Calculated properties

With r2SCAN+rVV10, we obtain for amorphous Si63Y37 oxynitride with 32% N (remark: a learned potential made the glass) a dens. of 3.781 g/cm³, a modulus of elasticity of 117.298 GPa, an average cation coordination of 4.897, an average bond distance of 2.004 Å and a formation energy relative to the pure elements of -2.672 eV atom⁻¹. Calculations on Ca vacancy (Vac_{Ca}) diffusion in Ba2CaWN4 (Fddd, no. 70) (ion charge: 2, path: the easiest) with HSE06 on a learned potential's paths yield a migration barrier E_m of 2.46 eV. Calculations on an O vacancy defect (Vac_{O}) in Ca2LaNbO6 (R3, no. 146) (site 9b at 0.07 0.67 0.28) with r2SCAN with HSE06 band edges (remark: further charges may be stable) yield a PL FWHM (300 K, hole capture, initial charge +1) of 0.66 eV. With HSE, we obtain for the (001) surface of NbIr (P21/m) (9.8 Å film) a calculated E_g of 0.00 eV. Experimentally, bulk NbIr (phase not stated) has a band gap of 0 eV (a metal, no gap). Calculations on Li3PdSc3O8 (R-3m, no. 166) with HSE yield a calculated lowest direct bandgap of 3.55 eV and a calculated E_g^SOC of 3.48 eV. Calculations on Sc on Hf's site next to Y on Hf's site in HfZrO4 (Pc) (an ordered alloy) with r²SCAN (remark: the host may rearrange around Sc_Hf–Y_Hf(+2); the host may rearrange around Sc_Hf(+1); the host may rearrange around Y_Hf(+1)) yield an E_b (energy cost of separating the pair) for (Sc_{Hf}-Y_{Hf})^{••} formed from Sc_{Hf}^{•} + Y_{Hf}^{•} of 0.11 eV. Calculations on mobile holes (h⁺) in hafnium pentatelluride (HfTe5) (Cmcm, no. 63) with r2SCAN with spin–orbit coupling (remark: The undoped crystal's own electrons and holes change the coefficient by 10 μV/K or more up to 10¹⁹ per cm³ at 300 K, up to 10²⁰ at 600 K and up to 10²⁰ at 900 K, and the second set's often at heavier doping and lower temperature too. Those values, of which some even have their sign reversed, hang on the gap, and on giving electrons and holes the same relaxation time. r2SCAN can close a real gap. HSE06 gives these bands a gap of 0.06 eV) yield a Seebeck coefficient S at T = 300 K and doping concentration 1e+18 cm⁻³ of -54 μV/K, a Seebeck coefficient S at T = 300 K and doping concentration 1e+19 cm⁻³ of 71 μV/K and a Seebeck coefficient S at T = 300 K and doping concentration 1e+20 cm⁻³ of 60 μV/K. With HSE, we obtain for K5AmO6 (C2/m, no. 12) a calculated lowest direct bandgap of 2.12 eV.